DFT results

Q: What does GGA-PBE give for Ba2Ca3Fe3Al6 (R3m)?
A: The volume of the conventional unit cell (hexagonal axes, Z = 3) is 974.8 Å³ and the volume per atom is 23.21 Å³.

Q: What does r2SCAN+rVV10 give for PbY2Br2 (R-3m)?
A: The unit-cell volume (hexagonal axes, 15 atoms) is 470.1 Å³.

Q: What does r2SCAN+D4 give for Li2Bi4Se7 (R-3m)?
A: The unit cell volume (hexagonal axes) is 1044 Å³, the number of formula units Z is 3 and the volume per atom is 26.78 Å³.

Task: estimate the r²SCAN result for lithium indate (P63/mmc).
Answer: volume of the unit cell (8 atoms) 107.5 Å³

Q: What does r²SCAN give for Nb5Pt (Cmmm)?
A: The unit cell volume (12 atoms) is 208.9 Å³.

Q: What does PET-OMat-S (machine-learned potential) give for In3Ga2P2As3 (R3m)?
A: The unit-cell volume (hexagonal axes, 30 atoms) is 782.4 Å³.

Task: estimate the r²SCAN result for CaN6 (P21/m).
Answer: unit-cell volume 182.2 Å³, number of atoms in the cell 14 and volume per atom 13.02 Å³

Q: What does CHGNet 0.3.0 (machine-learned potential) give for Ca2AuAs (Fm-3m)?
A: The unit cell volume is 388.6 Å³ and the number of formula units Z is 4.

Q: What does GGA-PBE give for CdMgSe2 (P3m1)?
A: The volume of the conventional unit cell (4 atoms) is 112.9 Å³.

Task: estimate the r2SCAN+U result for LiMg2Al2VO8 (Imm2).
Answer: unit-cell volume 280.0 Å³ and number of formula units Z 2

Q: What does PET-OMAD-S (machine-learned potential) give for mercury(II) sulfide (P63/mmc)?
A: The unit cell volume is 83.30 Å³ and the number of atoms in the cell is 4.

Task: estimate the GGA-PBEsol result for SrAuIn (Pnma).
Answer: volume of the conventional unit cell 306.0 Å³ and number of atoms in the cell 12

Task: estimate the r2SCAN+rVV10 result for PtGeSeS2 (C2/m).
Answer: cell volume V (20 atoms) 452.0 Å³

Task: estimate the r²SCAN result for Cd3Al3Sb3S2O (Cm).
Answer: cell volume 613.3 Å³, number of formula units Z 2 and volume per atom 25.55 Å³

Task: estimate the GGA-PBE result for TiNbCo4 (F-43m).
Answer: unit cell volume (Z = 4) 299.1 Å³

Task: estimate the LDA result for Ga3SeS (P2/m).
Answer: unit cell volume 190.0 Å³ and number of atoms in the cell 10

Task: estimate the GGA-PBEsol result for FePd3 (P4/mmm).
Answer: volume of the conventional unit cell (4 atoms) 55.96 Å³

Task: estimate the PET-OMat-S (machine-learned potential) result for Li4AuCuSb2 (R3m).
Answer: unit cell volume (hexagonal axes, 24 atoms) 407.2 Å³

Task: estimate the GGA-PBE result for CoAgAl2 (P4/mmm).
Answer: volume of the conventional unit cell (4 atoms) 56.62 Å³ and volume per atom 14.15 Å³

Task: estimate the r²SCAN result for Tl3Ge2F11 (I4/mmm).
Answer: volume of the unit cell (Z = 2) 552.0 Å³

Q: What does GGA-PBE give for BaSrV2O6 (P-6m2)?
A: The unit-cell volume (10 atoms) is 134.8 Å³ and the volume per atom is 13.48 Å³.

Task: estimate the r²SCAN result for Cr8Al (C2/m).
Answer: cell volume 207.5 Å³ and number of formula units Z 2

Task: estimate the r²SCAN result for CdAl2Bi2 (Cmmm).
Answer: unit cell volume (Z = 2) 268.7 Å³ and volume per atom 26.87 Å³

Task: estimate the GGA-PBEsol result for AuAgPb2 (Fm-3m).
Answer: cell volume 365.5 Å³ and number of atoms in the cell 16